Computed values

ThV<sub>2</sub>O<sub>7</sub>·2H<sub>2</sub>O (space group P-1) was studied in r2SCAN meta-GGA (remark: without LO-TO splitting), where its highest Γ-point phonon frequency equals 3700 1/cm.

Within HSE06 hybrid DFT, Ga on Si's site next to interstitial O in 4H-SiC (space group P63mc) is found to have a metastable (−2/−3) thermodynamic transition level above the valence band edge of 1.98 eV and a metastable (−2/−3) thermodynamic transition level below the conduction band edge of 1.16 eV.